Simulation summary

Crystal & Space group & Case & Functional & Remark & Result \\
\hline
BeZnPbTe3 & Cc & - & GGA-PBEsol & - & cell volume per atom 29.1 A^3/atom \\
GeTiO3 & P4mm & - & HSE06+BSE & - & electron–hole binding energy of the lowest direct excitonic state 0.553 eV; reflectivity R(λ = 589 nm) 18.15 %; refractive index at 589 nm 2.484 \\
P-3m1 MgAl2C2(0001) on P21/c SrNb2O6(101) & - & - & r2SCAN+rVV10 & - & work of separation per unit area 1.57 J m⁻²; shortest interatomic distance across the interface 1.80 Å; interface dipole barrier -0.681 eV \\
tetragonal Al7AuSr2 & P-4m2 & - & r²SCAN & - & NN Al–Al separation 2.63 Å; NN Au–Al separation 2.63 Å; NN Sr–Al separation 3.36 Å \\
tetragonal BCa3N3 & P4/mmm & - & r2SCAN + SOC & The undoped crystal's own electrons and holes change the coefficient by 10 μV/K or more up to 10¹⁸ per cm³ at 900 K, and the second set's often at heavier doping and lower temperature too. Those values hang on the gap, and on giving electrons and holes the same relaxation time. r2SCAN usually makes a gap too narrow. HSE06 gives these bands a gap of 1.32 eV & intrinsic electrical conductivity divided by the relaxation time at 600 K 0.0014 ×10¹⁸ per Ω m s; intrinsic electrical conductivity divided by the relaxation time at 900 K 0.039 ×10¹⁸ per Ω m s \\
orthorhombic Co3Cs2S4 & Ibam & at T = 300 K & r²SCAN & - & ω at 50% κ_ph accumulation (100 nm grains) 57 cm^-1; ω at 90% κ_ph accumulation (100 nm grains) 147 cm^-1 \\
monoclinic Bi4LaPaSr2 & P2/m & - & r2SCAN+rVV10 & - & average electron effective mass 5.60 m_0 \\
monoclinic Al2GaP3 & Cc & interstitial H atom & DD-RSH-CAM & - & transition level ε(−1/+1) measured from the VBM 1.40 eV; transition level ε(−1/+1) measured down from the CBM 1.04 eV \\